[PBEsol with spin–orbit coupling] Ti7TaN8 (titanium tantalum nitride) [Fm-3m]: superconducting pairing gap = 2.1 meV, superconducting gap spread = 38 %, London penetration depth λL = 34 nm, coherence length = 40 nm, electronic specific heat coefficient γ including electron-phonon enhancement = 28 mJ/(K² mol of formula units), Fermi-level density of states g(EF) summed over spin = 0.41 per eV per atom
[r2SCAN+rVV10] Cs3RuCl7 (cesium ruthenium chloride) [P4/mbm]: site-averaged Ru spin moment (incl. induced contributions) = 2 μ_B
[r²SCAN] intermetallic HfZr2Fe9 [R-3m]: absolute local spin moment on Hf including SOC = 0.52 μ_B, absolute local spin moment on Zr including SOC = 0.69 μ_B, total spin magnetic moment with spin-orbit coupling = 17.90 μB per formula unit
[HSE06 with spin–orbit coupling] Cu3AsSe2S2 [C2], electron carriers: Seebeck coefficient S at T = 900 K and doping concentration 1e+18 cm⁻³ = 24 μV/K, Seebeck coefficient S at T = 900 K and doping concentration 1e+19 cm⁻³ = -30 μV/K, Seebeck coefficient S at T = 900 K and doping concentration 1e+20 cm⁻³ = -178 μV/K, Seebeck coefficient S at T = 900 K and doping concentration 1e+21 cm⁻³ = -83 μV/K
[r2SCAN+rVV10] C8H16N2O2 [P21/c]: ⟨q_Bader⟩(C) = 0.37 e, ⟨q_Bader⟩(H) = 0.09 e, ⟨q_Bader⟩(O) = -1.27 e, ⟨q_Bader⟩(N) = -0.93 e
[r²SCAN] Sr2Al2SiO7 [P21]: rms displacement of Sr along the a axis at 298 K = 0.079 Å, rms vibrational amplitude of Sr in the b direction at 298 K = 0.084 Å, root-mean-square displacement of strontium along the c axis at 298 K = 0.084 Å, rms displacement of Al along the a axis at 298 K = 0.071 Å, rms vibrational amplitude of Al in the b direction at 298 K = 0.066 Å, root-mean-square displacement of aluminum along the c axis at 298 K = 0.066 Å
[HSE] Sr2AcGaO5 (strontium actinium gallium oxide) [I4/mcm]: calculated bandgap energy = 4.92 eV
[HSE] MgGeS3 [P2_1/c]: calculated minimum vertical gap between the valence and conduction bands = 3.56 eV, calculated electronic band gap Eg with SOC included = 3.56 eV